{"compound": "La2MgSnO6", "space_group": "P21/c", "method": "r²SCAN", "bulk modulus K [GPa]": 148}
{"compound": "Ti5GaSb3", "space_group": "P6_3/mcm", "system": "temperature: 300", "method": "Boltzmann equation in r²SCAN", "remark": "without scattering by electrons; metallic, and in good metals electrons carry most of the heat; the lattice part leaves out scattering by electrons, so may be too high", "Tr(κL)/3 at 300 K from DFT (r2SCAN) and the Boltzmann transport equation [W/m-K]": 6.85, "minimum principal component of κph(300 K) from the BTE at the r²SCAN level [W/m-K]": 5.68, "lattice thermal conductivity anisotropy ratio κ_max/κ_min at 300 K (BTE, r2SCAN)": 1.61}
{"compound": "Mg2Zn4Se4TeS", "space_group": "Cm", "method": "LDA", "remark": "doubtful: it includes the strain energy of another functional's geometry", "formation enthalpy [eV/atom]": -0.8}
{"compound": "hexagonal Zr5Si3(10-10) contact to hexagonal WS2(0001)", "method": "r²SCAN+rVV10 with HSE06 band edges", "remark": "this method failed a lab check: a barrier's change between two metals on one substrate", "electron barrier height [eV]": 0.55, "hole barrier height [eV]": 0.95}
{"compound": "TcAlSi", "space_group": "P4/nmm", "method": "HSE06 with spin-orbit coupling where it matters, over all directions", "electron effective mass m* [m0]": 0.64}
{"compound": "cubic LaTe(100)/eulytite-type Bi4Ge3O12(100) interface", "method": "r²SCAN+rVV10", "remark": "this method failed a lab check: work of separation", "work of separation W_sep [J/m2]": 1.99}
{"compound": "Tl3PuCl6", "space_group": "P21/c", "method": "r²SCAN+rVV10", "mean atomic volume [Å3/atom]": 31}
{"compound": "B-tantalum pentoxide", "system": "Cu_i center, in the growth that favours it most", "method": "r²SCAN with HSE06 band edges", "remark": "further charges may be stable", "defect formation energy at the valence band maximum (q = +3) [eV]": -5.67, "defect formation energy at the valence band maximum (q = +2) [eV]": -4.33, "defect formation energy at the valence band maximum (q = +1) [eV]": -1.94, "defect formation energy at the valence band maximum (q = 0) [eV]": 2.73}
{"compound": "MnCo4Ge6", "space_group": "I-42m", "method": "r²SCAN", "principal component of the electric field gradient at the manganese site [×10²¹ V/m²]": 5.05, "(Vxx − Vyy)/Vzz at the Mn site": 0.00, "absolute value of eQV_zz/h at the manganese nucleus [MHz]": 40.3, "highest-frequency Mn NQR line [MHz]": 12.1, "principal component of the electric field gradient at the cobalt site [×10²¹ V/m²]": -2.69, "(Vxx − Vyy)/Vzz at the Co site": 0.26}
{"compound": "Mg4NiAg3", "space_group": "P4/mmm", "method": "r²SCAN", "intraband plasma frequency [eV]": 7.10, "square root of the mean-square Fermi velocity [×10⁵ m/s]": 9.55, "ρ·λ [×10⁻¹⁶ Ω m²]": 9.79, "plasma frequency along the direction where it is lowest [eV]": 6.56, "ωp,max [eV]": 7.35, "resistivity scaling figure of merit ρλ for the best axis [×10⁻¹⁶ Ω m²]": 9.13}
{"compound": "MoCrSi4", "space_group": "C2/m", "method": "r²SCAN", "formation enthalpy [eV/atom]": -0.3}
{"compound": "InAl2Sb3", "space_group": "C2", "system": "(100)-oriented surface, 6.7 Å film", "method": "HSE06", "surface EA [eV]": 4.5}